orthorhombic Ti2BaO3F4 in Fmm2; r2SCANh; unit-cell volume 591.6 Å³; number of formula units Z 4; volume per atom 14.79 Å³